DFT results

* Ba1 Mg1 O2 (space group #152): PBEsol+D3 formation energy from the elements -2.85 eV atom⁻¹
* Ba2 O3 Sr1 (space group #12), C2 order: DFT-LDA formation energy from the elements -3.05 eV atom⁻¹
* Cr2FePd9 (space group P4/mmm): r2SCAN meta-GGA nearest-neighbour bond length d(Fe–Pd) 2.71 Å, NN Pd–Pd separation 2.71 Å, nearest-neighbour bond length d(Cr–Pd) 2.75 Å
* CdCrO4 (space group Cmcm): r²SCAN shifted to the HSE06 gap long-wavelength limit of the optical refractive index n_∞ 2.10, high-frequency relative permittivity 4.41, real part of the complex refractive index at 589 nm 2.19, Δn (long-wavelength limit) 0.023, optical anisotropy Δn (589 nm) 0.028, ν_d 15
* Mg3 Pt12 Ti1 (space group #123): r2SCAN meta-GGA calculated bandgap energy 0.00 eV
* Mn2 Mo3 Ni3 Pt2 (space group #123): DFT (PBEsol) density 12.13 g cm⁻³, mean nearest-neighbour (NN) spacing 2.587 Å, unit-cell parameter a 2.670 Å, c-axis lattice parameter 18.51 Å, mean Mo-site bond distance (CN = 12) 2.670 Å
* F1 P1 S2 (space group #52): r²SCAN+rVV10 shifted to the HSE06 gap refractive index along the a axis at 589 nm 2.56, refractive index n_b at 589 nm 2.18, refractive index along the c axis at 589 nm 1.80
* Ga3 La2 Zn5 (space group #72): r2SCAN meta-GGA g(E_F) 0.28 per eV per atom
* Zn2SnGeP4 (space group I-4), (001) surface, ending in half a plane of P over ZnSn, from the bulk band edges: HSE06 hybrid DFT surface IP 5.66 eV
* Ba1 Ca1 O2 (space group #62), holes: HSE06 with spin–orbit coupling peak thermoelectric power factor per relaxation time at room temperature 8.1 ×10¹⁰ W/(m K² s), peak thermoelectric power factor per relaxation time at 600 K 19 ×10¹⁰ W/(m K² s), peak thermoelectric power factor per relaxation time at 900 K 26 ×10¹⁰ W/(m K² s)
* beta-YbBO₃: r²SCAN shifted to the HSE06 gap ordinary index n_o at 589 nm (E ⊥ c) 1.77, refractive index along the c axis at 589 nm 1.71 [experiment: YbBO3 (phase not stated): refractive index 1.822 (at 589 nm, greatest principal value), refractive index 1.812 (at 589 nm, middle principal value)]
* Ag1 Cu2 P1 S4 (space group #121), (0 0 1) surface, outermost layer a half-occupied layer of Cu, subsurface 2 S: r2SCAN meta-GGA surface energy per unit area 0.36 J m⁻²
* Rb5KI6 (space group C2/m): r²SCAN+rVV10 average atomic basin volume of rubidium from Bader analysis 30.6 Å3, average atomic basin volume of potassium from Bader analysis 23.8 Å3, average atomic basin volume of iodine from Bader analysis 64.4 Å3
* C2 Nb4 S1 Se1 Te2 (space group #8): vdW-DF2 near-Fermi-level density of states (DOS, window half-width ≈ 0.4 eV) 0.323 states/eV per atom, energy of mixing ΔE_mix (reference states: Nb₂CSTe and Nb₂CSeTe, both in space group P3m1) 0.211 meV per atom
* Al1 As2 B1 (space group #115), -1.5% biaxial strain in the (001) plane: r²SCAN+D3(BJ) volume per atom 17.4 A^3/atom
* Ca2PdPtGa4Sn2 (space group Amm2): WC formation energy from the elements -0.61 eV atom⁻¹
* Mn2 O6 Zn1 (space group #162): r²SCAN+U (remark: without LO-TO splitting) highest optical phonon frequency at Γ 657 1/cm
* Cs3PaSn2S6 (space group C2/m): r²SCAN+rVV10 energy above the convex hull 23 meV per atom, cohesive energy (E_coh) 4.21 eV atom⁻¹, density 4.86 g cm⁻³, E_form (SOC) -1.332 eV atom⁻¹
* CaSnF6 (space group P312): DFT (PBEsol) (remark: without LO-TO splitting) highest optical phonon frequency at Γ 576 1/cm
* double perovskite La₂MgPtO₆: r2SCAN meta-GGA nearest-neighbour bond length d(Pt–O) 2.02 Å, nearest-neighbour bond length d(Mg–O) 2.05 Å, nearest-neighbour bond length d(La–O) 2.41 Å
* germanium monosulfide (100) (Pnma) covered by iridium monosilicide (011) (Pnma): r²SCAN+rVV10 with HSE06 band edges (remark: this method failed a lab check: a barrier's change between two metals on one substrate) n-type Schottky barrier height 0.91 eV, p-type Schottky barrier height 0.78 eV
* rutile ZnF₂ (space group #136): HSE06 hybrid DFT calculated direct band gap 6.18 eV, calculated E_g (with SOC) 6.15 eV [experiment: band gap 7.0 eV]
* Mg1 O7 Se2 (space group #2), at 300 K: r2SCAN meta-GGA median mean free path (MFP) of heat-conducting phonons 12 nm, median phonon group velocity (heat-carrying modes) 2.3 km/s
* Ge4 Ni3 (space group #166): r2SCAN meta-GGA unit-cell parameter a 3.748 Å, c-axis lattice parameter 24.73 Å, density 7.727 g cm⁻³, mean nearest-neighbour (NN) spacing 2.393 Å